First-principles data

MgMn<sub>3</sub>Ru<sub>3</sub>P<sub>4</sub> (space group P-6m2); DFT-r2SCAN; resistivity × MFP, worst axis: 32.0 ×10⁻¹⁶ Ω m²
Pmc21 AlInN2(100) [wurtzite (11-20)] on P63mc ZnO(11-20), fit 2; r2SCAN+rVV10; separation work: 4.00 J/m2; d<sub>min</sub> (film–substrate): 1.84 Å; potential step due to the interface dipole: 0.534 eV
Ti4PtC2 (space group Cmcm); DFT-r2SCAN; ratio of absorption cross-section to particle volume for a small sphere suspended in water at wavelengths of 400 to 700 nm: 14 μm²/μm³; ratio of absorption cross-section to particle volume for a small sphere suspended in water at wavelengths of 700 to 1350 nm: 5.4 μm²/μm³
Y6Ge3S14 (space group P3); r2SCAN shifted to the HSE06 gap; static refractive index n(0): 2.70; electronic dielectric constant: 7.30; index of refraction n for 589 nm light: 3.01; static electronic birefringence: 0.042; birefringence at a wavelength of 589 nm: 0.055; direct absorption onset at α = 1 μm⁻¹: 2.13 eV
MnPaF<sub>6</sub> (space group R-3); r2SCAN+U; E_above_hull: 32 meV/atom; theoretical density: 4.36 g cm⁻³; formation energy per atom including spin-orbit coupling: -3.670 eV per atom
substitutional In on the Si site at the C54-TiSi<sub>2</sub>(010)/Si(001) interface, 1.35·10¹⁴ at./cm²; DFT-r2SCAN (remark: an idealized interface; this method failed its lab check); ΔSBH for electrons (doped − undoped): 0.02 eV
AuAg<sub>2</sub> (space group Immm), (100) surface, 7.1 Å thick film; SevenNet-0 (machine-learned potential); surface energy γ: 0.9 J/m2
Sr2CrPaS6 (space group P21/c); DFT-HSE06; calculated direct gap E<sub>g</sub>^dir: 2.57 eV; calculated band gap with SOC: 2.39 eV